Simulation summary

PET-OMAD-S+D3(BJ) (machine-learned potential) gives Sb4TeSe3I4 (space group P3m1) a cell volume V (12 atoms) of 365.0 Å³ and a volume per atom of 30.42 Å³.
r2SCAN predicts that HfZr2Cu (space group P4/mmm) has a unit cell volume (Z = 1) of 79.94 Å³.
PET-OMAD-S (machine-learned potential) gives PbSiGe2 (space group Pmn2_1) a unit cell volume (Z = 2) of 206.5 Å³ and a volume per atom of 25.81 Å³.
PET-OMat-S (machine-learned potential) gives Ca2MgH6 (space group P-3m1) a cell volume V (9 atoms) of 94.16 Å³.
r2SCAN+rVV10 gives Gd3ZnO (space group Pm-3m) a unit cell volume (5 atoms) of 107.4 Å³ and a volume per atom of 21.48 Å³.
SevenNet-0 (machine-learned potential) predicts that ordered CdS0.5Se0.5 (space group P3m1) has a unit cell volume of 112.3 Å³, a number of atoms in the cell of 4 and a volume per atom of 28.08 Å³.
HSE06 gives Mg6GaSn (space group Amm2) a unit cell volume (Z = 2) of 351.5 Å³.
r2SCANh predicts that La2ZnO4 (space group Pnma) has a unit cell volume (Z = 4) of 481.0 Å³ and a volume per atom of 17.18 Å³.